With r²SCAN+U, we obtain for Mo₂Si₄O₇(PO₄)₄ in #2 a magnetic moment of 0.00 Bohr magnetons per atom.

Calculations on zeta-dimanganese nitride with r2SCAN yield a magnetic moment of 0.00 Bohr magnetons per atom.

With HSE06, we obtain for beta-cristobalite silicon dioxide in #122 a magnetic moment of 0.00 Bohr magnetons per atom.

Calculations on Mg23RuMo8O48 in P1 with HSE06 yield a magnetic moment of 0.00 Bohr magnetons per atom.

With r2SCAN, we obtain for Ce₂PaO₆ in #164 a magnetic moment of 0.11 Bohr magnetons per atom.

Calculations on NbCoGa2 in P4/mmm (on the lattice of VCoGa2) with OFR2 yield a magnetic moment of 0.09 Bohr magnetons per atom.

With HSE06+D3, we obtain for tungsten disulphide in #194 a magnetic moment of 0.00 Bohr magnetons per atom.

With r2SCAN, we obtain for Co₁₂Ge₄C in #123 a magnetic moment of 0.84 Bohr magnetons per atom.